DFT results

At the r2SCAN+rVV10 level, Zr3InTe6 [No. 11] shows an occupied Te 5s band centre relative to EF of -11.38 eV, a per-atom electron population of the occupied Te(5p) states of 4.4 and an occupied Te 5p band centre relative to EF of -2.98 eV.
According to HSE12s+SOC, Hf3Si4C7 [No. 160] has a calculated band gap Eg of 1.50 eV.